Computed values

When Ag₄Au₂TaNbSe₄S₄ [Pmm2] is calculated with r2SCAN+SOC, the cell volume is 448.4 Å³, the number of formula units Z is 1 and the volume per atom is 28.02 Å³.
When Ta₈InTe [P4/nmm] is calculated with r2SCAN+rVV10, the cell volume (Z = 2) is 404.4 Å³ and the volume per atom is 20.22 Å³.
We ran PET-MAD-S 1.6 (machine-learned potential) on ScYN₂ [P4/mmm] and found that its cell volume (Z = 1) is 52.58 Å³.
When K₃Fe₄(PO₄)₄ [P1] is calculated with r2SCAN, the cell volume (27 atoms) is 410.4 Å³ and the volume per atom is 15.20 Å³.
When NiAsO₄ [I4₁md] is calculated with r2SCAN+rVV10, the cell volume (Z = 4) is 219.8 Å³.
When Ni₆BSi₂ [P6̄2m] is calculated with PBE, the cell volume (9 atoms) is 93.04 Å³.
When MnPtAu [Imm2] is calculated with r2SCAN, the cell volume is 94.98 Å³ and the number of atoms in the cell is 6.
We ran r2SCAN+D3(BJ) on Mg4Cd4S4Te3Se [I4/mmm] and found that its cell volume is 716.4 Å³, its number of formula units Z is 2 and its volume per atom is 22.39 Å³.
We ran LDA on BAlPSb [R3m] and found that its cell volume (hexagonal axes) is 226.7 Å³ and its number of atoms in the cell is 12.
We ran HSE06 on Al2S3 [R-3c] and found that its cell volume (hexagonal axes) is 513.9 Å³ and its number of formula units Z is 6.
We ran r2SCAN+rVV10 on MgMoTeO6 [P21212] and found that its cell volume (18 atoms) is 232.6 Å³.
When LaYS3 [P21/m] is calculated with HSE06, the cell volume is 250.4 Å³ and the number of atoms in the cell is 10.